First-principles data

Q: What does r²SCAN with HSE06 band edges give for an Al substitutional on Be (Al_Be) in hexagonal Be₃SrO₄ in P-62c (4f position, fractional coordinates 1/3, 2/3, 0.57, growth conditions that best promote this defect)?
A: The formation energy with Fermi level in mid gap is -0.49 eV.

Task: estimate the r²SCAN+rVV10 with HSE06 band edges result for an Al substitutional on Mg (Al_Mg) in tetragonal ordered Mg₀.₅Hg₀.₂₅Zn₀.₂₅Se in I-42m (growth conditions most conducive to defect formation).
Answer: formation energy with Fermi level in mid gap -0.21 eV

Task: estimate the r²SCAN+rVV10 with HSE06 band edges result for the O self-interstitial (Oᵢ) in orthorhombic V₂O₅ in Pnma (chemical potentials set by the host's decomposition products).
Answer: formation energy with Fermi level in mid gap 0.98 eV

Q: What does r²SCAN+rVV10 with HSE06 band edges give for the Sr self-interstitial (Srᵢ) in monoclinic Al₂Sr₃As₄ in C2/c (growth conditions most conducive to defect formation)?
A: The formation energy with Fermi level in mid gap is 3.19 eV.

Q: What does r²SCAN with HSE06 band edges give for an Al substitutional on Sn (Al_Sn) in cubic SnSr₆O₈ in Fm-3m (growth conditions most conducive to defect formation) (remark: further charges may be stable)?
A: The formation energy with Fermi level in mid gap is 1.92 eV.

Task: estimate the r²SCAN with HSE06 band edges result for the H interstitial (Hᵢ) in orthorhombic PdCa₄N₂ in Cmcm (growth conditions most conducive to defect formation) (remark: further charges may be stable).
Answer: formation energy with Fermi level in mid gap 0.15 eV

Q: What does r²SCAN+rVV10 with HSE06 band edges give for a F substitutional on O (F_O) in monoclinic C₂H₅NaO₆P₂Zn in P2₁/c (position 4e, fractional coordinates 0.38, 0.54, 0.08, with the crystal's decomposition phases as atomic reservoirs)?
A: The formation energy with Fermi level in mid gap is 0.55 eV.

Task: estimate the r²SCAN+rVV10 with HSE06 band edges result for a F substitutional on Te (F_Te) in monoclinic GeNb₂Te₄ in P2₁/c (Wyckoff site 4e at 0.44, 0.24, 0.12, growth conditions giving the lowest defect formation energy).
Answer: formation energy with Fermi level in mid gap 1.78 eV